Calculated properties

Within SCAN+rVV10, rhombohedral BaBiO3 (R-3) is found to have a volume of the conventional unit cell (hexagonal axes) of 493.8 Å³ and a number of atoms in the cell of 30. 3C-AlN was studied in revPBE, where its unit-cell volume equals 86.56 Å³ and its number of formula units Z equals 4. Within vdW-DF, Nb2TiSnS8 (P-1) is found to have a unit cell volume (Z = 1) of 278.1 Å³. Within optB86b-vdW, ordered In0.5Ga0.5S (No. 187) is found to have a cell volume V (8 atoms) of 192.8 Å³. Within r2SCANh, AgF3 (R-3c) is found to have a volume of the conventional unit cell (hexagonal axes, 24 atoms) of 341.3 Å³. Within rev-vdW-DF2, InTe (No. 166) is found to have a cell volume (hexagonal axes) of 435.8 Å³, a number of atoms in the cell of 12 and a volume per atom of 36.32 Å³. Zn5I2O12 (No. 148) was studied in r2SCAN meta-GGA, where its volume of the conventional unit cell (hexagonal axes) equals 629.9 Å³ and its number of formula units Z equals 3. Within DFT-LDA, Ce6Si4S17 (No. 2) is found to have a unit cell volume (Z = 2) of 1171 Å³ and a volume per atom of 21.68 Å³. Within r2SCAN+rVV10, Au2SnBr6 (Fddd) is found to have a cell volume V (Z = 8) of 2267 Å³ and a volume per atom of 31.49 Å³. Within r2SCAN meta-GGA, Mg3Al14O24 (Cm) is found to have a volume of the conventional unit cell of 769.2 Å³, a number of formula units Z of 2 and a volume per atom of 9.380 Å³. AgHgS (No. 12) was studied in r2SCAN+rVV10, where its cell volume equals 276.4 Å³, its number of atoms in the cell equals 12 and its volume per atom equals 23.03 Å³. MoNi6Rh (No. 69) was studied in r2SCAN meta-GGA, where its unit cell volume (32 atoms) equals 366.7 Å³. Within DFT (PBEsol), Li2Ni4AsP3 (No. 38) is found to have a cell volume of 263.8 Å³, a number of formula units Z of 2 and a volume per atom of 13.19 Å³. Within DFT (PBE), B1 ScS is found to have a conventional cell volume (Z = 4) of 142.3 Å³. Within r2SCAN meta-GGA, Y3Au2Zn4 (No. 12) is found to have a cell volume V of 366.1 Å³ and a number of formula units Z of 2. Within r2SCAN+rVV10, MgO (Fm-3m) is found to have a unit cell volume of 73.84 Å³ and a number of formula units Z of 4. Within r2SCAN+SOC, PdZn5 (No. 10) is found to have a volume of the unit cell of 83.25 Å³ and a number of formula units Z of 1. Ca2AgIn (Fm-3m) was studied in r2SCAN meta-GGA, where its conventional cell volume (Z = 4) equals 427.5 Å³. ScLuAl2O6 (No. 14) was studied in SevenNet-l3i5 (machine-learned potential), where its volume of the unit cell (Z = 2) equals 225.3 Å³. TiPtZn (No. 99) was studied in r2SCAN+rVV10, where its volume of the unit cell equals 88.13 Å³ and its number of atoms in the cell equals 6. Rb2LiAlAs2 (No. 59) was studied in HSE06+D3, where its unit cell volume equals 328.0 Å³, its number of atoms in the cell equals 12 and its volume per atom equals 27.33 Å³. Ni4AuCuSn2 (No. 38) was studied in SOGGA, where its volume of the conventional unit cell (Z = 2) equals 215.2 Å³. ordered Cd0.5Zn0.5Te (No. 115) was studied in Stillinger-Weber (force field), where its unit-cell volume (4 atoms) equals 124.2 Å³. Within DFT (PBEsol), Sc2Ni3Cu3 (R32) is found to have a unit cell volume (hexagonal axes, Z = 3) of 317.1 Å³ and a volume per atom of 13.21 Å³.